With r2SCAN+rVV10, we obtain for a film of Pt(100) (Fm$\bar{3}$m) on PtSb(10$\bar{1}$0) (P6$_3$/mmc) an interfacial work of separation of 2.94 J m⁻², a shortest interatomic distance across the interface of 2.54 angstrom and a work function of Pt minus that of PtSb of 1.21 eV.
With DFT-PBEsol, we obtain for Au$_4$Ge (No. 87) (remark: without LO-TO splitting) a highest-frequency Γ mode without LO–TO splitting of 129 cm-1.
Calculations on CF$_4$ (No. 36) with mTASK yield a calculated min. direct gap of 14.16 eV.
Calculations on UNa$_2$O$_4$ (No. 65) with revPBE0 (remark: without LO-TO splitting) yield a highest-frequency Γ mode without LO–TO splitting of 725 cm-1.
With DFT-r2SCAN, we obtain for BaSeO3 (R3c) a ΔH$_f$ of -1.99 eV per atom. In experiments on BaSeO3 (P21/m), the formation enthalpy is -1040.6 kJ/mol (single crystal, 298 K).
With DFT-r2SCAN, we obtain for the (20$\bar{1}$) surface of Bi$_2$CaO$_4$ (No. 12) (BiO termination above O, from the bulk band edges) a conduction band minimum below the vacuum level of 3.16 eV.
With DFT-PBEsol, we obtain for Co$_8$Rh (No. 139) a bulk modulus B$_0$ of 239 GPa.
Calculations on a sulfur vacancy defect (Vac$_\text{S}$) in ordered ZrSe$_{0.5}$S$_{1.5}$ (No. 12) (site 4i at 0.37 0 0.05) with DD-RSH-CAM (remark: further charges may be stable) yield a transition level ε(2+/+) measured from the VBM of 1.45 eV, a transition level ε(2+/+) measured down from the CBM of 0.05 eV, a transition level ε(+/0) measured from the VBM of 1.49 eV and a donor ionization energy (+/0) of 0.01 eV.
Calculations on the (001) surface of ZrTbSb (No. 139) (Tb termination above Sb) with r2SCAN+rVV10 yield an average surface stress (f$_{xx}$ + f$_{yy}$)/2 (positive in tension) of -0.6 N/m.
With HSE06 with spin–orbit coupling, we obtain for conduction-band electrons in Ga$_5$La$_3$SiO$_{14}$ (No. 143) a maximum power factor divided by relaxation time at 300 K of 2.7 ×10¹⁰ W/(m K² s), a maximum power factor divided by relaxation time at 600 K of 8.5 ×10¹⁰ W/(m K² s) and a maximum power factor divided by relaxation time at 900 K of 16 ×10¹⁰ W/(m K² s).
With r2SCAN with spin–orbit coupling, we obtain for holes in K2S (Fm-3m) (remark: The holes are so heavy that they may hop rather than move in bands, which the calculation assumes) a Seebeck coefficient α for a doping density of 1e+18/cm³ at 600 K of 940 μV K⁻¹, a Seebeck coefficient α for a doping density of 1e+19/cm³ at 600 K of 742 μV K⁻¹, a Seebeck coefficient α for a doping density of 1e+20/cm³ at 600 K of 543 μV K⁻¹ and a Seebeck coefficient α for a doping density of 1e+21/cm³ at 600 K of 344 μV K⁻¹.
Calculations on Cu$_2$KFr$_2$Cl$_6$ (No. 12) with r2SCAN+rVV10 yield an orbital-resolved DOS at E$_F$ for Cu 3d (eV⁻¹ per Cu atom) of 2.36 and an orbital-resolved DOS at E$_F$ for Cl 3p (eV⁻¹ per Cl atom) of 0.41.
With DFT-r2SCAN, we obtain for CsSb$_2$F$_7$ (No. 15) an energy above the ground-state hull of 20 meV per atom, a cohesive energy E$_c$ of 3.83 eV per atom, a theoretical density of 4.50 g cm⁻³ and a DFT+SOC formation energy of -2.631 eV per atom.
Calculations on NiYP (No. 187) with DFT-r2SCAN yield a modulus of rigidity (G) of 72.0 GPa, a Young's modulus of 183 GPa, a transverse contraction ratio of 0.27, a theoretical density of 5.85 g cm⁻³, a bulk modulus of elasticity of 130 GPa and an A^U of 0.10.
Calculations on Mo2NbSb (P42/mmc) with HSE03+SOC yield a calculated energy gap of 0.00 eV.
With DFT-HSE06, we obtain for Mg3Zn2STe4 (R3m) (on the lattice of Cd3Zn2STe4) a calculated energy gap of 1.62 eV.
Calculations on Ga$_3$CuTi$_2$ (No. 8) with DFT-r2SCAN yield a Ti 3d electron count per atom (filled states) of 3.0, a centroid of the occupied Ti 3d PDOS (E$_F$ = 0) of -1.72 eV, a Cu 3d electron count per atom (filled states) of 9.7, a centroid of the occupied Cu 3d PDOS (E$_F$ = 0) of -3.71 eV, a Ga 4s electron count per atom (filled states) of 1.1 and a centroid of the occupied Ga 4s PDOS (E$_F$ = 0) of -7.46 eV.
With DFT-r2SCAN, we obtain for BeNa$_2$B$_2$O$_5$ (No. 15) a stiffness coefficient c$_{11}$ of 148 GPa, a stiffness coefficient c$_{12}$ of 74.2 GPa, a stiffness coefficient c$_{13}$ of 41.7 GPa, a stiffness coefficient c$_{22}$ of 204 GPa, a stiffness coefficient c$_{23}$ of 34.3 GPa and a stiffness coefficient c$_{33}$ of 73.7 GPa.
With r2SCAN+rVV10, we obtain for VTa$_2$Se$_6$ (No. 162) a net magnetic moment μ of 0.00 μ_B/atom.
Calculations on Sc vacancy in Y2ScN3 (P-3m1) (in the growth that favours it most) with r2SCAN with HSE06 band edges yield a formation energy at the VBM for charge state +3 of 5.29 eV, a formation energy at the VBM for charge state -2 of 7.84 eV and a formation energy at the VBM for charge state -3 of 7.89 eV.
With TASK, we obtain for GaN (No. 160) a calculated energy gap of 2.86 eV. When GaN (wurtzite, P63mc) is measured, the band gap is 3.44 eV (300 K).
With r2SCAN+rVV10, we obtain for NbLaGe$_3$ (No. 194) a net magnetic moment μ of 0.00 μ_B/atom.
Calculations on a film of CdBr$_2$(0001) (P6$_3$mc) [4H polytype] on InP(111)B (F$\bar{4}$3m) with r2SCAN+rVV10 yield an interfacial work of separation of 0.243 J m⁻², a shortest interatomic distance across the interface of 3.29 angstrom and an interfacial dipole shift of -0.364 eV.
Calculations on Ga$_6$CuBa (No. 123) with DFT-r2SCAN yield an ε$_2$^inter(0.5 eV) of 97, an ε$_2$^inter(0.75 eV) of 37, an ε$_2$^inter(1 eV) of 32, an ε$_2$^inter(1.25 eV) of 33, an ε$_2$^inter(1.5 eV) of 23 and an ε$_2$^inter(2 eV) of 20.